Simulation summary

PET-OMAD-S (machine-learned potential) predicts that Ru2Ti2CN (Imm2) has a V/N of 11.7 Å³/atom.
r²SCAN predicts that EuSc2O4 (Fd-3m) has a V/N of 13.9 Å³/atom.
MACE-MPA-0+D3(BJ) (machine-learned potential) gives Ta3NbCo4Ge4 (P-43m) (+1% uniaxial strain along [110]) a V/N of 15.3 Å³/atom.
r2SCAN+rVV10 gives NbTiSe (P4/nmm) a V/N of 18.6 Å³/atom.